PBE predicts that Pd2MnSn (P4/mmm) has a volume of the unit cell (Z = 1) of 67.52 Å³.
PBE gives Sc2In (P63/mmc) a unit cell volume (Z = 2) of 138.6 Å³ and a volume per atom of 23.10 Å³.
r2SCAN gives Ti2C (Fd-3m) a conventional cell volume (Z = 16) of 640.6 Å³.
r2SCAN+rVV10 gives tetragonal SiS2 (I-42d) a conventional cell volume (Z = 4) of 259.7 Å³ and a volume per atom of 21.64 Å³.
r2SCAN+U predicts that KO6U2 (P42/mmc) has a volume of the conventional unit cell of 303.3 Å³ and a number of atoms in the cell of 18.
r2SCAN+rVV10 gives koechlinite (Bi2MoO6) a unit cell volume (36 atoms) of 484.6 Å³ and a volume per atom of 13.46 Å³.
r2SCAN predicts that SrAg2GaSi (C2) has a cell volume V of 213.3 Å³ and a number of formula units Z of 2.
r2SCAN gives AlAsTeZn (Pmn21) a unit-cell volume (Z = 2) of 204.2 Å³ and a volume per atom of 25.52 Å³.
r2SCAN gives CdIn2N4Si (Pmn21) a volume of the conventional unit cell (16 atoms) of 218.2 Å³ and a volume per atom of 13.64 Å³.
PBEsol gives Ca2GaPd2 (Fdd2) a cell volume of 844.8 Å³ and a number of atoms in the cell of 40.
PBE predicts that As2CuO8Zn2 (P-1) has a unit cell volume (13 atoms) of 165.2 Å³ and a volume per atom of 12.71 Å³.
PBEsol gives AgNiSn6 (P3) a volume of the conventional unit cell (Z = 3) of 565.2 Å³ and a volume per atom of 23.55 Å³.